ZnIr5Ta4 (1 0 1) surface (space group P4/mmm), 11.4 Å thick by r2SCAN+rVV10 → calculated band gap 0.0 eV
C5H3ClN2O2 (space group P2_1/c) by HSE06 → calculated band gap 3.6 eV
BaSrGaGeN (space group P21/m) by r2SCAN+rVV10 → size of the Sr NMR quadrupolar coupling CQ 37.5 MHz, highest Sr NQR frequency 6.13 MHz, main component Vzz of the EFG tensor at Ga 16.0 ×10²¹ V/m², ηQ(Ga) 0.53, size of the Ga NMR quadrupolar coupling CQ 66.3 MHz, highest Ga NQR frequency 34.7 MHz
amorphous S0.51As0.28Se0.21 by r2SCAN with HSE06's shift (remark: a learned potential made the glass; this method failed a lab check: Tauc gap, between like materials) → calculated E_Tauc 1.959 eV